Simulation summary

We ran r2SCAN+rVV10 on a ScPd3(111) [Pm-3m]/Ti2AlC(0001) [P6_3/mmc] stack and found that its ideal work of separation is 4.42 J/m2, its closest atomic contact across the interface is 2.48 Å and its interfacial contact potential is -0.274 eV.

We ran r2SCAN+rVV10 on a Co(111) [Fm-3m]/LaSe(100) [Fm-3m] stack and found that its ideal work of separation is 2.04 J/m2, its closest atomic contact across the interface is 2.56 Å and its interfacial contact potential is 2.81 eV.

We ran r2SCAN+rVV10 on Pnma MgB4(100) on R-3m Bi2Te3(0001) and found that its ideal work of separation is 0.403 J/m2 and its closest atomic contact across the interface is 2.74 Å.

We ran r2SCAN+rVV10 on Fm-3m Pt(111) on R-3 MgTiO3(0001), fit 3 (remark: this method failed a lab check: work of separation) and found that its ideal work of separation is 0.943 J/m2.

When an InGaO3(10-12) [P6_3/mmc]/Na2S(110) [Fm-3m] stack is calculated with r2SCAN+rVV10, the ideal work of separation is 0.95 J/m2, the closest atomic contact across the interface is 2.27 Å and the interfacial dipole shift is 2.34 eV.

When a SrSnO3(010) [Pnma]/Bi2Al4O9(001) [Pbam] stack, coincidence cell 4 is calculated with r2SCAN+rVV10, the ideal work of separation is 1.06 J/m2, the closest atomic contact across the interface is 2.09 Å and the interfacial dipole shift is 0.966 eV.

When a Ba2CaWO6(110) [I4/m]/Ga2O3(100) [C2/m] stack is calculated with r2SCAN+rVV10, the ideal work of separation is 1.51 J/m2, the closest atomic contact across the interface is 2.03 Å and the interfacial dipole shift is -1.69 eV.

When Mo(110) on Sc-ended ScB2(11−21) (aluminium diboride structure) is calculated with r2SCAN+rVV10, the ideal work of separation is 3.05 J/m2, the work of adhesion (limited to the metal's work of cohesion) is 3.05 J/m2, the Young–Dupré contact angle is 95 ° and the equilibrium interface separation deq is 1.88 Å.

When a ZnSe(110) [F-43m]/CuCrO2(01-12) [R-3m] stack is calculated with r2SCAN+rVV10, the ideal work of separation is 0.579 J/m2, the closest atomic contact across the interface is 2.07 Å and the interfacial dipole shift is 0.409 eV.

When a Bi2In4S9(101) [P2_1/m]/KTbS2(0001) [R-3m] stack is calculated with r2SCAN+rVV10, the ideal work of separation is 0.75 J/m2, the closest atomic contact across the interface is 3.01 Å and the interfacial dipole shift is 2.40 eV.

When a TaRu(111) [P4/mmm]/Zr5Te4(110) [I4/m] stack is calculated with r2SCAN+rVV10, the ideal work of separation is 2.47 J/m2, the closest atomic contact across the interface is 2.53 Å and the interfacial contact potential is 0.92 eV.

We ran r2SCAN+rVV10 on a NiAl(110) [Pm-3m]/MnO(100) [Fm-3m] stack (remark: this method failed a lab check: work of separation) and found that its ideal work of separation is 1.26 J/m2.

We ran r2SCAN+rVV10 on a HoTe(100) [Fm-3m]/GeS(100) [Pnma] stack (remark: this method failed a lab check: work of separation) and found that its ideal work of separation is 1.01 J/m2.

When a Sr2Ta2O7(010) [Cmcm]/Gd3BiO3(100) [C2/m] stack is calculated with r2SCAN+rVV10, the ideal work of separation is 1.08 J/m2, the closest atomic contact across the interface is 2.36 Å and the interfacial dipole shift is 0.265 eV.

When a BeO(11-20) [P6_3mc]/KErTe2(10-14) [R-3m] stack is calculated with r2SCAN+rVV10, the ideal work of separation is 0.371 J/m2, the closest atomic contact across the interface is 2.81 Å and the interfacial dipole shift is -0.120 eV.

We ran r2SCAN+rVV10 on a LiNbO2(0001) [P6_3/mmc]/Ga4GeO8(20-1) [C2/m] stack and found that its ideal work of separation is 0.94 J/m2, its closest atomic contact across the interface is 1.85 Å and its interfacial dipole shift is -3.71 eV.

When a Lu(0001) [P6_3/mmc]/LaZn(111) [Pm-3m] stack is calculated with r2SCAN+rVV10, the ideal work of separation is 2.22 J/m2, the closest atomic contact across the interface is 2.74 Å and the interfacial contact potential is 0.45 eV.

We ran r2SCAN+rVV10 on a V3B2(100) [P4/mbm]/GeTe(100) [Fm-3m] stack (remark: this method failed a lab check: work of separation) and found that its ideal work of separation is 3.64 J/m2.

We ran r2SCAN+rVV10 on Pmmn CuTe(001) on Cmcm Ca3VN3(001) (remark: this method failed a lab check: work of separation) and found that its ideal work of separation is 0.984 J/m2.

We ran r2SCAN+rVV10 on a Ni3S2(10-11) [R32]/TiRe(110) [Pm-3m] stack and found that its ideal work of separation is 3.30 J/m2, its closest atomic contact across the interface is 2.27 Å and its interfacial contact potential is -0.10 eV.

We ran r2SCAN+rVV10 on a Ba2TiO4(001) [P2_1/c]/Ge2Sb2Te5(0001) [P-3m1] stack and found that its ideal work of separation is 0.28 J/m2, its closest atomic contact across the interface is 3.13 Å and its interfacial dipole shift is -0.64 eV.

We ran r2SCAN+rVV10 on a Rh(110) [Fm-3m]/Ag3Sn(100) [Pmmn] stack and found that its ideal work of separation is 3.27 J/m2, its closest atomic contact across the interface is 2.66 Å and its interfacial contact potential is 0.04 eV.

We ran r2SCAN+rVV10 on a BaTiO3(100) [P4mm]/CaS(100) [Fm-3m] stack and found that its ideal work of separation is 1.78 J/m2, its closest atomic contact across the interface is 2.43 Å and its interfacial dipole shift is 0.35 eV.

When a SiC(110) [F-43m]/SrO(100) [Fm-3m] stack is calculated with r2SCAN+rVV10, the ideal work of separation is 0.98 J/m2, the closest atomic contact across the interface is 1.65 Å and the interfacial dipole shift is 2.06 eV.